Computed values

We ran DFT-r2SCAN on PdCu5Au2 (I4/mmm) and found that its shear modulus is 56.2 GPa, its Young's modulus is 152 GPa, its Poisson ratio is 0.35, its density is 12.6 g/cm³, its hydrostatic bulk modulus is 166 GPa and its universal anisotropy index is 1.0. We ran DFT (LDA) on D022 NbAl₃ (-2.4% (110) biaxial strain) and found that its volume is 14.7 Å³ per atom.